First-principles data

compound  space group  method  result
La4IrAg  F-43m  r2SCAN meta-GGA  nearest neighbours (La–Ir) 2.92 Å; nearest neighbours (Ag–Ag) 3.17 Å; nearest neighbours (La–Ag) 3.44 Å
Li4PbCoO6  C2, monoclinic  r²SCAN+U  nearest neighbours (Co–O) 1.89 Å; nearest neighbours (Li–O) 1.95 Å; nearest neighbours (Pb–O) 2.16 Å
Na3Pa2TiSe6  C2/m  r2SCAN meta-GGA  nearest neighbours (Ti–Se) 2.75 Å; nearest neighbours (Pa–Se) 2.82 Å; nearest neighbours (Na–Se) 2.93 Å
AgCm2Cl8  C2/m, monoclinic  r²SCAN+rVV10  nearest neighbours (Ag–Cl) 2.52 Å; nearest neighbours (Cm–Cl) 2.72 Å
RbTa(AsO4)2  C2/m  r2SCAN meta-GGA  nearest neighbours (As–O) 1.62 Å; nearest neighbours (Ta–O) 1.95 Å; nearest neighbours (Rb–O) 2.98 Å
Ba2Zn3In5  P-4m2, tetragonal  r2SCAN meta-GGA  nearest neighbours (Zn–In) 2.71 Å; nearest neighbours (Zn–Zn) 2.73 Å; nearest neighbours (In–In) 2.99 Å; nearest neighbours (Ba–In) 3.62 Å
SrPtSn2  Cmcm, orthorhombic  r2SCAN meta-GGA  nearest neighbours (Pt–Sn) 2.63 Å; nearest neighbours (Sr–Sn) 3.54 Å
W2TeSeS2  P3m1, trigonal  r²SCAN+rVV10  nearest neighbours (W–S) 2.43 Å; nearest neighbours (W–Se) 2.53 Å; nearest neighbours (W–Te) 2.69 Å